formula	symmetry	system	functional	remark	result
nalipoite (NaLi2PO4)	-	p-type carriers	r2SCAN with spin–orbit coupling	The holes are so heavy that they may hop rather than move in bands, which the calculation assumes	highest power factor over relaxation time (300 K) 14 ×10¹⁰ W/(m K² s); highest power factor over relaxation time (600 K) 15 ×10¹⁰ W/(m K² s)
BaCaAs2	P-62m	holes	r2SCAN with spin–orbit coupling	The undoped crystal's own electrons and holes change the coefficient by 10 μV/K or more up to 10¹⁹ per cm³ at 300 K, up to 10²⁰ at 600 K and up to 10²⁰ at 900 K, and the second set's often at heavier doping and lower temperature too. Those values, of which some even have their sign reversed, hang on the gap, and on giving electrons and holes the same relaxation time. r2SCAN usually makes a gap too narrow. HSE06 gives these bands a gap of 0.46 eV	highest power factor over relaxation time (with a coefficient of at least 100 microvolt per K, 300 K) 3.4 ×10¹⁰ W/(m K² s)
gamma-tantalum oxynitride	-	p-type carriers	r2SCAN with spin–orbit coupling	-	highest power factor over relaxation time (300 K) 17 ×10¹⁰ W/(m K² s); highest power factor over relaxation time (600 K) 23 ×10¹⁰ W/(m K² s); highest power factor over relaxation time (900 K) 25 ×10¹⁰ W/(m K² s)
In3AlO6	No. 148	p-type carriers	r2SCAN with spin–orbit coupling	-	highest power factor over relaxation time (300 K) 19 ×10¹⁰ W/(m K² s); highest power factor over relaxation time (600 K) 22 ×10¹⁰ W/(m K² s); highest power factor over relaxation time (900 K) 22 ×10¹⁰ W/(m K² s)
BaZnSn2F8	No. 2	conduction electrons	r2SCAN with spin–orbit coupling	-	highest power factor over relaxation time (300 K) 14 ×10¹⁰ W/(m K² s); highest power factor over relaxation time (600 K) 38 ×10¹⁰ W/(m K² s); highest power factor over relaxation time (900 K) 56 ×10¹⁰ W/(m K² s)
indium oxyfluoride	No. 70	p-type carriers	r2SCAN with spin–orbit coupling	-	highest power factor over relaxation time (300 K) 20 ×10¹⁰ W/(m K² s); highest power factor over relaxation time (600 K) 42 ×10¹⁰ W/(m K² s); highest power factor over relaxation time (900 K) 57 ×10¹⁰ W/(m K² s)
half-Heusler MgCuBi	No. 216	conduction electrons	HSE06 with spin–orbit coupling	-	highest power factor over relaxation time (300 K) 0.47 ×10¹⁰ W/(m K² s); highest power factor over relaxation time (600 K) 1.9 ×10¹⁰ W/(m K² s); highest power factor over relaxation time (900 K) 4.4 ×10¹⁰ W/(m K² s)
Cu2HgSnSeS3	No. 8	conduction electrons	r2SCAN with spin–orbit coupling	The undoped crystal's own electrons and holes change the coefficient by 10 μV/K or more up to 10¹⁸ per cm³ at 300 K, up to 10¹⁹ at 600 K and up to 10¹⁹ at 900 K, and the second set's often at heavier doping and lower temperature too. Those values hang on the gap, and on giving electrons and holes the same relaxation time. r2SCAN usually makes a gap too narrow. HSE06 gives these bands a gap of 0.62 eV	highest power factor over relaxation time (300 K) 1.9 ×10¹⁰ W/(m K² s); highest power factor over relaxation time (600 K) 7.8 ×10¹⁰ W/(m K² s); highest power factor over relaxation time (900 K) 17 ×10¹⁰ W/(m K² s)
Mg6HfO8	No. 225	p-type carriers	HSE06 with spin–orbit coupling	-	highest power factor over relaxation time (300 K) 26 ×10¹⁰ W/(m K² s); highest power factor over relaxation time (600 K) 35 ×10¹⁰ W/(m K² s); highest power factor over relaxation time (900 K) 38 ×10¹⁰ W/(m K² s)
AgP3Se6	C2	holes	r2SCAN with spin–orbit coupling	The undoped crystal's own electrons and holes change the coefficient by 10 μV/K or more up to 10¹⁸ per cm³ at 900 K, and the second set's often at heavier doping and lower temperature too. Those values hang on the gap, and on giving electrons and holes the same relaxation time. r2SCAN usually makes a gap too narrow. HSE06 gives these bands a gap of 1.38 eV	highest power factor over relaxation time (300 K) 6.3 ×10¹⁰ W/(m K² s); highest power factor over relaxation time (600 K) 17 ×10¹⁰ W/(m K² s); highest power factor over relaxation time (900 K) 26 ×10¹⁰ W/(m K² s)
Ba4As2S	I-42d	holes	r2SCAN with spin–orbit coupling	-	highest power factor over relaxation time (300 K) 11 ×10¹⁰ W/(m K² s); highest power factor over relaxation time (600 K) 16 ×10¹⁰ W/(m K² s); highest power factor over relaxation time (900 K) 16 ×10¹⁰ W/(m K² s)
YSi3N5	P212121	holes	r2SCAN with spin–orbit coupling	-	highest power factor over relaxation time (300 K) 10 ×10¹⁰ W/(m K² s); highest power factor over relaxation time (900 K) 13 ×10¹⁰ W/(m K² s)
Ag2CdGeTe2Se2	No. 42	conduction electrons	r2SCAN with spin–orbit coupling	The undoped crystal's own electrons and holes change the coefficient by 10 μV/K or more up to 10¹⁸ per cm³ at 300 K, up to 10¹⁹ at 600 K and up to 10¹⁹ at 900 K, and the second set's often at heavier doping and lower temperature too. Those values hang on the gap, and on giving electrons and holes the same relaxation time. r2SCAN usually makes a gap too narrow. HSE06 gives these bands a gap of 0.41 eV	highest power factor over relaxation time (with a coefficient of at least 100 microvolt per K, 600 K) 6.9 ×10¹⁰ W/(m K² s); highest power factor over relaxation time (with a coefficient of at least 100 microvolt per K, 900 K) 19 ×10¹⁰ W/(m K² s)
TlI-type tin monosulfide	-	p-type carriers	HSE06 with spin–orbit coupling	-	highest power factor over relaxation time (300 K) 7.1 ×10¹⁰ W/(m K² s); highest power factor over relaxation time (600 K) 22 ×10¹⁰ W/(m K² s); highest power factor over relaxation time (900 K) 41 ×10¹⁰ W/(m K² s)
SrGe6N8	Imm2	electrons	HSE06 with spin–orbit coupling	-	highest power factor over relaxation time (300 K) 7.9 ×10¹⁰ W/(m K² s); highest power factor over relaxation time (600 K) 22 ×10¹⁰ W/(m K² s); highest power factor over relaxation time (900 K) 33 ×10¹⁰ W/(m K² s)
Tl4O3	No. 11	conduction electrons	r2SCAN with spin–orbit coupling	The undoped crystal's own electrons and holes change the coefficient by 10 μV/K or more up to 10¹⁸ per cm³ at 900 K, and the second set's often at heavier doping and lower temperature too. Those values hang on the gap, and on giving electrons and holes the same relaxation time. r2SCAN usually makes a gap too narrow. HSE06 gives these bands a gap of 1.19 eV	highest power factor over relaxation time (300 K) 4.4 ×10¹⁰ W/(m K² s); highest power factor over relaxation time (600 K) 15 ×10¹⁰ W/(m K² s); highest power factor over relaxation time (900 K) 28 ×10¹⁰ W/(m K² s)
kaolinite (Al2Si2O5(OH)4)	-	conduction electrons	HSE06 with spin–orbit coupling	-	highest power factor over relaxation time (300 K) 2.9 ×10¹⁰ W/(m K² s); highest power factor over relaxation time (600 K) 8.0 ×10¹⁰ W/(m K² s); highest power factor over relaxation time (900 K) 15 ×10¹⁰ W/(m K² s)
Bi7Ta3O18	No. 1	p-type carriers	HSE06	The holes are so heavy that they may hop rather than move in bands, which the calculation assumes	highest power factor over relaxation time (300 K) 3.7 ×10¹⁰ W/(m K² s); highest power factor over relaxation time (600 K) 4.2 ×10¹⁰ W/(m K² s); highest power factor over relaxation time (900 K) 4.1 ×10¹⁰ W/(m K² s)
Sr2Ca2Bi2O	No. 139	p-type carriers	HSE06 with spin–orbit coupling	-	highest power factor over relaxation time (with a coefficient of at least 100 microvolt per K, 300 K) 4.9 ×10¹⁰ W/(m K² s)
barium ditelluride	No. 140	p-type carriers	HSE06 with spin–orbit coupling	-	highest power factor over relaxation time (300 K) 3.8 ×10¹⁰ W/(m K² s); highest power factor over relaxation time (600 K) 11 ×10¹⁰ W/(m K² s); highest power factor over relaxation time (900 K) 21 ×10¹⁰ W/(m K² s)
rhombohedral Ba2BiSbO6	-	p-type carriers	r2SCAN with spin–orbit coupling	-	highest power factor over relaxation time (300 K) 27 ×10¹⁰ W/(m K² s); highest power factor over relaxation time (600 K) 51 ×10¹⁰ W/(m K² s); highest power factor over relaxation time (900 K) 67 ×10¹⁰ W/(m K² s)
pyrochlore calcium pyrotantalate	-	conduction electrons	r2SCAN with spin–orbit coupling	-	highest power factor over relaxation time (with a coefficient of at least 100 microvolt per K, 300 K) 12 ×10¹⁰ W/(m K² s)
Sr2CaSe3	No. 164	conduction electrons	r2SCAN with spin–orbit coupling	-	highest power factor over relaxation time (300 K) 10 ×10¹⁰ W/(m K² s); highest power factor over relaxation time (600 K) 29 ×10¹⁰ W/(m K² s); highest power factor over relaxation time (900 K) 52 ×10¹⁰ W/(m K² s)
Ge7Si9	Pm	electrons	r2SCAN with spin–orbit coupling	The undoped crystal's own electrons and holes change the coefficient by 10 μV/K or more up to 10¹⁸ per cm³ at 600 K and up to 10¹⁹ at 900 K, and the second set's often at heavier doping and lower temperature too. Those values hang on the gap, and on giving electrons and holes the same relaxation time. r2SCAN usually makes a gap too narrow. HSE06 gives these bands a gap of 0.95 eV	highest power factor over relaxation time (300 K) 13 ×10¹⁰ W/(m K² s); highest power factor over relaxation time (600 K) 37 ×10¹⁰ W/(m K² s); highest power factor over relaxation time (900 K) 67 ×10¹⁰ W/(m K² s)